With r²SCAN0, we obtain for CdSmCsSe<sub>3</sub> in Cmcm, no. 63 a unit-cell volume of 787.7 Å³, a number of formula units Z of 4 and a volume per atom of 32.82 Å³.